Simulation summary

CoTeO<sub>4</sub> (P2/m, no. 10), temp. 600 K / r²SCAN+U+rVV10 / cubic anharmonic force as a percentage of the harmonic force at classical thermal displacements 19 / Γ<sub>4ph</sub> as a percentage of Γ<sub>total</sub> for heat-carrying phonons 12 / percentage of κ<sub>lat</sub> carried by phonon coherences 6
CdSb<sub>2</sub> (I4<sub>1</sub>22, no. 98), temp. 300 K / r²SCAN+rVV10 / cubic anharmonic force as a percentage of the harmonic force at classical thermal displacements 20 / Γ<sub>4ph</sub> as a percentage of Γ<sub>total</sub> for heat-carrying phonons 14 / percentage of κ<sub>lat</sub> carried by phonon coherences 5
Sr<sub>3</sub>Mn<sub>2</sub>TiO<sub>9</sub> (P-3m1, no. 164), temp. 300 K / r²SCAN+U / cubic anharmonic force as a percentage of the harmonic force at classical thermal displacements 14 / Γ<sub>4ph</sub> as a percentage of Γ<sub>total</sub> for heat-carrying phonons 11 / percentage of κ<sub>lat</sub> carried by phonon coherences 12
BiZnO2F (P4mm), at 300 K / r²SCAN+rVV10 / cubic anharmonic force as a percentage of the harmonic force at classical thermal displacements 17 / Γ<sub>4ph</sub> as a percentage of Γ<sub>total</sub> for heat-carrying phonons 16 / percentage of κ<sub>lat</sub> carried by phonon coherences 6
Ba2NdRuO6 (C2/m), at 300 K / r²SCAN / cubic anharmonic force as a percentage of the harmonic force at classical thermal displacements 15 / Γ<sub>4ph</sub> as a percentage of Γ<sub>total</sub> for heat-carrying phonons 19 / percentage of κ<sub>lat</sub> carried by phonon coherences 18
SrGeS<sub>2</sub> (Pmc2<sub>1</sub>, no. 26), temp. 300 K / r²SCAN / cubic anharmonic force as a percentage of the harmonic force at classical thermal displacements 20 / Γ<sub>4ph</sub> as a percentage of Γ<sub>total</sub> for heat-carrying phonons 6 / percentage of κ<sub>lat</sub> carried by phonon coherences 6
Cu<sub>2</sub>ScAlO<sub>4</sub> (P-3m1, no. 164), temp. 600 K / r²SCAN / cubic anharmonic force as a percentage of the harmonic force at classical thermal displacements 23 / Γ<sub>4ph</sub> as a percentage of Γ<sub>total</sub> for heat-carrying phonons 19 / percentage of κ<sub>lat</sub> carried by phonon coherences 6
BaCo<sub>4</sub>Sb<sub>2</sub>O<sub>12</sub> (I4/m, no. 87), temp. 300 K / r²SCAN+U / cubic anharmonic force as a percentage of the harmonic force at classical thermal displacements 12 / Γ<sub>4ph</sub> as a percentage of Γ<sub>total</sub> for heat-carrying phonons 6 / percentage of κ<sub>lat</sub> carried by phonon coherences 3
Ba<sub>3</sub>Ru<sub>2</sub>O<sub>9</sub> (R-3c, no. 167), temp. 600 K / r²SCAN / cubic anharmonic force as a percentage of the harmonic force at classical thermal displacements 27 / Γ<sub>4ph</sub> as a percentage of Γ<sub>total</sub> for heat-carrying phonons 11 / percentage of κ<sub>lat</sub> carried by phonon coherences 30
silver aluminum sulfide (Pna2<sub>1</sub>, no. 33), temp. 300 K / r²SCAN / cubic anharmonic force as a percentage of the harmonic force at classical thermal displacements 21 / Γ<sub>4ph</sub> as a percentage of Γ<sub>total</sub> for heat-carrying phonons 22 / percentage of κ<sub>lat</sub> carried by phonon coherences 17
Mg2In2SeS4 (P-3m1), at 300 K / r²SCAN+rVV10 / cubic anharmonic force as a percentage of the harmonic force at classical thermal displacements 21 / Γ<sub>4ph</sub> as a percentage of Γ<sub>total</sub> for heat-carrying phonons 11 / percentage of κ<sub>lat</sub> carried by phonon coherences 2
LaMo<sub>3</sub>(BO<sub>3</sub>)<sub>4</sub> (R32, no. 155), temp. 600 K / r²SCAN+U / cubic anharmonic force as a percentage of the harmonic force at classical thermal displacements 19 / Γ<sub>4ph</sub> as a percentage of Γ<sub>total</sub> for heat-carrying phonons 39 / percentage of κ<sub>lat</sub> carried by phonon coherences 38
Y<sub>2</sub>Co(SO<sub>4</sub>)<sub>2</sub>(TeO<sub>3</sub>)<sub>2</sub> (P-1, no. 2), temp. 300 K / r²SCAN+U / cubic anharmonic force as a percentage of the harmonic force at classical thermal displacements 14
Sr<sub>2</sub>Ti<sub>7</sub>O<sub>16</sub> (R-3, no. 148), temp. 300 K / r²SCAN / cubic anharmonic force as a percentage of the harmonic force at classical thermal displacements 13 / Γ<sub>4ph</sub> as a percentage of Γ<sub>total</sub> for heat-carrying phonons 14 / percentage of κ<sub>lat</sub> carried by phonon coherences 51
niobium oxytrifluoride (Aem2, no. 39), temp. 300 K / r²SCAN+rVV10 / cubic anharmonic force as a percentage of the harmonic force at classical thermal displacements 16 / Γ<sub>4ph</sub> as a percentage of Γ<sub>total</sub> for heat-carrying phonons 21 / percentage of κ<sub>lat</sub> carried by phonon coherences 14
CaSbAsO6 (P-31c), at 300 K / r²SCAN / cubic anharmonic force as a percentage of the harmonic force at classical thermal displacements 12 / Γ<sub>4ph</sub> as a percentage of Γ<sub>total</sub> for heat-carrying phonons 3 / percentage of κ<sub>lat</sub> carried by phonon coherences 3
AgIn<sub>5</sub>Se<sub>4</sub>S<sub>4</sub> (P-42m, no. 111), temp. 300 K / r²SCAN+rVV10 / cubic anharmonic force as a percentage of the harmonic force at classical thermal displacements 20 / Γ<sub>4ph</sub> as a percentage of Γ<sub>total</sub> for heat-carrying phonons 25 / percentage of κ<sub>lat</sub> carried by phonon coherences 7
C2H6MnO6P2 (P-1), at 300 K / r²SCAN+rVV10 / cubic anharmonic force as a percentage of the harmonic force at classical thermal displacements 15 / Γ<sub>4ph</sub> as a percentage of Γ<sub>total</sub> for heat-carrying phonons 26 / percentage of κ<sub>lat</sub> carried by phonon coherences 26
Ba<sub>6</sub>AsP<sub>3</sub> (R3, no. 146), temp. 300 K / r²SCAN+rVV10 / cubic anharmonic force as a percentage of the harmonic force at classical thermal displacements 21 / Γ<sub>4ph</sub> as a percentage of Γ<sub>total</sub> for heat-carrying phonons 5 / percentage of κ<sub>lat</sub> carried by phonon coherences 12
SrAs<sub>2</sub>O<sub>6</sub> (P-31m, no. 162), temp. 300 K / r²SCAN / cubic anharmonic force as a percentage of the harmonic force at classical thermal displacements 11 / Γ<sub>4ph</sub> as a percentage of Γ<sub>total</sub> for heat-carrying phonons 5 / percentage of κ<sub>lat</sub> carried by phonon coherences 2
Ba3CaSe4 (Cmmm), at 300 K / r²SCAN+rVV10 / cubic anharmonic force as a percentage of the harmonic force at classical thermal displacements 19 / Γ<sub>4ph</sub> as a percentage of Γ<sub>total</sub> for heat-carrying phonons 11 / percentage of κ<sub>lat</sub> carried by phonon coherences 4
CaScGaS<sub>4</sub> (Imma, no. 74), temp. 300 K / r²SCAN / cubic anharmonic force as a percentage of the harmonic force at classical thermal displacements 20 / Γ<sub>4ph</sub> as a percentage of Γ<sub>total</sub> for heat-carrying phonons 5 / percentage of κ<sub>lat</sub> carried by phonon coherences 4
WMo<sub>3</sub>Se<sub>8</sub> (P-6m2, no. 187), temp. 600 K / r²SCAN+rVV10 / cubic anharmonic force as a percentage of the harmonic force at classical thermal displacements 18 / Γ<sub>4ph</sub> as a percentage of Γ<sub>total</sub> for heat-carrying phonons 3 / percentage of κ<sub>lat</sub> carried by phonon coherences 0.00
1:2 ordered perovskite barium zinc tantalate, temp. 300 K / r²SCAN / cubic anharmonic force as a percentage of the harmonic force at classical thermal displacements 14 / Γ<sub>4ph</sub> as a percentage of Γ<sub>total</sub> for heat-carrying phonons 8 / percentage of κ<sub>lat</sub> carried by phonon coherences 10